PET-OMat-S (machine-learned potential) run on In₂GaAsBi₂ (space group Cm) finished: conventional cell volume = 327.3 Å³, number of atoms in the cell = 12, volume per atom = 27.27 Å³
r²SCAN run on barium dysprosium oxide (Ba₃Dy₄O₉) (space group R-3c) finished: conventional cell volume (hexagonal axes, 96 atoms) = 1631 Å³, volume per atom = 16.99 Å³
LDA run on barium iridium sulfide (BaIrS₂) (space group Cmcm) finished: conventional cell volume = 371.6 Å³, number of atoms in the cell = 16
r²SCAN run on tantalum cobalt silicide (TaCo₄Si₅) (space group P4/mmm) finished: conventional cell volume (10 atoms) = 113.0 Å³, volume per atom = 11.30 Å³
r²SCAN run on Ba-Co-Zn-Al compound BaCoZnAl (space group R3m) finished: conventional cell volume (hexagonal axes, Z = 3) = 273.4 Å³
r²SCAN run on Sr5Cu4 (space group P63/mcm) finished: conventional cell volume = 556.2 Å³, number of formula units Z = 2
HSEsol run on MoBr₂Cl₄ (space group C2/m) finished: conventional cell volume (Z = 2) = 386.5 Å³, volume per atom = 27.61 Å³
MACE-MPA-0 (machine-learned potential) run on CsYCdN2 (space group P-4m2) finished: conventional cell volume = 126.8 Å³, number of atoms in the cell = 5, volume per atom = 25.36 Å³
r²SCAN run on LaAl4Si3 (space group Cmcm) finished: conventional cell volume (Z = 8) = 1229 Å³, volume per atom = 19.21 Å³
PET-MAD-S 1.6 (machine-learned potential) run on HfSiGe₂O₈ (space group Cmm2) finished: conventional cell volume = 233.2 Å³, number of atoms in the cell = 24, volume per atom = 9.716 Å³
MACE-MPA-0+D3(BJ) (machine-learned potential) run on K2Li2SnTe4 (space group Fmm2) finished: conventional cell volume = 1111 Å³, number of formula units Z = 4
r²SCAN run on Ca-Au-Bi compound CaAu₆Bi₂ (space group P3m1) finished: conventional cell volume (18 atoms) = 385.2 Å³